Task: estimate the r²SCAN result for EuFe2P2 in I4/mmm, tetragonal (remark: In frozen waves, with the same functional and other k-points, the mode nearest to the one at 180 cm⁻¹ lies at 202, so that frequency is doubtful).
Answer: percent change of axes for 1 percent of volume (a) 0.17 and percent change of axes for 1 percent of volume (c) 0.65

Task: estimate the r²SCAN result for Co2Ge2Sr in I4/mmm, tetragonal (remark: In frozen waves, with the same functional and other k-points, the mode nearest to the one at 123 cm⁻¹ lies at 134, so that frequency is doubtful).
Answer: percent change of axes for 1 percent of volume (a) 0.24 and percent change of axes for 1 percent of volume (c) 0.51

Task: estimate the r²SCAN result for FeRh2Se4 in C2/m.
Answer: percent change of axes for 1 percent of volume (a) 0.56, percent change of axes for 1 percent of volume (b) 0.14 and percent change of axes for 1 percent of volume (c) 0.25

Task: estimate the r²SCAN result for alpha-Li3N.
Answer: percent change of axes for 1 percent of volume (a) 0.33 and percent change of axes for 1 percent of volume (c) 0.34

Task: estimate the r²SCAN result for LaRh3 in R-3m, rhombohedral.
Answer: percent change of axes for 1 percent of volume (a) 0.33 and percent change of axes for 1 percent of volume (c) 0.35

Task: estimate the r²SCAN result for N6Sc5Y in C2/m, monoclinic.
Answer: percent change of axes for 1 percent of volume (a) 0.33, percent change of axes for 1 percent of volume (b) 0.34 and percent change of axes for 1 percent of volume (c) 0.33

Task: estimate the r²SCAN+U result for MgO3V in Cmcm, orthorhombic.
Answer: percent change of axes for 1 percent of volume (a) 0.35, percent change of axes for 1 percent of volume (b) 0.33 and percent change of axes for 1 percent of volume (c) 0.32

Task: estimate the r²SCAN+rVV10 result for Sn2OF2 in C2/m.
Answer: percent change of axes for 1 percent of volume (a) 0.26, percent change of axes for 1 percent of volume (b) 0.53 and percent change of axes for 1 percent of volume (c) 0.18

Task: estimate the r²SCAN result for Sr2PO3N in Pnma.
Answer: percent change of axes for 1 percent of volume (a) 0.30, percent change of axes for 1 percent of volume (b) 0.39 and percent change of axes for 1 percent of volume (c) 0.31

Q: What does r²SCAN+rVV10 give for KSb2 in C2/m, monoclinic?
A: The percent change of axes for 1 percent of volume (a) is 0.47, the percent change of axes for 1 percent of volume (b) is 0.14 and the percent change of axes for 1 percent of volume (c) is 0.40.